First-principles data

Li6UTi2N6 (P-31m) was studied in r²SCAN, where its magnetic moment equals 0.00 Bohr magnetons per atom.
Within HSE06 with spin–orbit coupling, holes in ordered CdTe0.25Se0.5S0.25 (I-42m) is found to have a thermoelectric power (TEP) at 900 K with doping of 1e+18 per cubic centimetre of 669 μV K⁻¹, a thermoelectric power (TEP) at 900 K with doping of 1e+19 per cubic centimetre of 472 μV K⁻¹, a thermoelectric power (TEP) at 900 K with doping of 1e+20 per cubic centimetre of 280 μV K⁻¹ and a thermoelectric power (TEP) at 900 K with doping of 1e+21 per cubic centimetre of 121 μV K⁻¹.
Within r²SCAN, SrAg2SiSeS3 (P1) (remark: signs depend on the cell's orientation) is found to have a piezoelectric strain tensor component d21 of 4.1 pC/N, a piezoelectric strain tensor component d22 of -1.0 pC/N, a piezoelectric strain tensor component d23 of -4.0 pC/N, a piezoelectric strain tensor component d24 of -9.3 pC/N, a piezoelectric strain tensor component d25 of 7.9 pC/N and a piezoelectric strain tensor component d26 of -1.7 pC/N.
PuPb3Cs4Br12 (C2/m) was studied in r2SCAN+U, where its μ_Pu equals 5.51 μ_B.